Calculated properties

formula  symmetry  theory  Im ε_inter at ħω = 0.5 eV  Im ε_inter at ħω = 0.75 eV  Im ε_inter at ħω = 1 eV  Im ε_inter at ħω = 1.25 eV  Im ε_inter at ħω = 1.5 eV  Im ε_inter at ħω = 2 eV
Au3Rh2Hf3  P-62m  r2SCAN  67  43  46  38  22  16